Calculated properties

At the DFT (LDA) level, Zr<sub>2</sub>TiCu [P4/mmm] shows a C<sub>13</sub> of 112.2 GPa, a C<sub>33</sub> of 161.6 GPa, a C<sub>44</sub> of 70.02 GPa, a ν<sub>H</sub> of 0.336, an aggregate compressional wave velocity V<sub>P</sub> of 5.201 km s⁻¹ and an aggregate shear-wave velocity V<sub>S</sub> of 2.586 km s⁻¹.